When Y$_2$Hf$_4$C$_3$N$_3$ [P2/m, monoclinic] (1 + 1 superlattice) is calculated with r2SCAN meta-GGA, the near-Fermi-level density of states (DOS, window half-width ≈ 0.4 eV) is 0.149 states/eV per atom.
We ran HSE12s on TaAu$_2$ [Cmmm, orthorhombic] and found that its near-Fermi-level density of states (DOS, window half-width ≈ 0.4 eV) is 0.259 states/eV per atom.
When a neutral Cu-on-V antisite (site 3 of 5) in V12CuGe3 [Pmmm] (32-atom cell) is calculated with optB86b-vdW, the near-Fermi-level density of states (DOS, window half-width ≈ 0.4 eV) is 1.221 states/eV per atom.
We ran HISS on Ga substituting for Ge (next to 5 Ni and 4 Pt) in PtNi3Ge2 [P4mm] (25% Ga) and found that its near-Fermi-level density of states (DOS, window half-width ≈ 0.4 eV) is 0.156 states/eV per atom.
When a neutral missing gallium atom in Mg$_7$In$_2$Ga [P3m1, trigonal] (70-atom cell) is calculated with BEEF-vdW, the near-Fermi-level density of states (DOS, window half-width ≈ 0.4 eV) is 0.374 states/eV per atom.
When a neutral missing hafnium atom (next to 4 Hf and 12 Mn) in Hf$_3$Mn$_8$Al [P3m1, trigonal] (36-atom cell) is calculated with r2SCAN meta-GGA (remark: doubtful: the cells may be in different spin or electronic states, so their differences needn't come from the stated change), the near-Fermi-level density of states (DOS, window half-width ≈ 0.4 eV) is 0.868 states/eV per atom, the spin polarization near E$_F$ is 8.98 %, the total spin magnetic moment of the cell is 4.746 μ_B and the largest single-site spin moment (m$_{max}$) is 2.688 μ_B.
We ran GGA-PBEsol on MnV$_2$S$_2$Se$_2$ [C2/m, monoclinic] (spins parallel) and found that its near-Fermi-level density of states (DOS, window half-width ≈ 0.4 eV) is 0.838 states/eV per atom, its spin polarization near E$_F$ is -15.16 % and its largest single-site spin moment (m$_{max}$) is 2.051 μ_B.
We ran HSE06 hybrid DFT on a neutral Ni vacancy (6-fold site) in ScNiAl [P31m] (27-atom cell) and found that its near-Fermi-level density of states (DOS, window half-width ≈ 0.4 eV) is 0.486 states/eV per atom.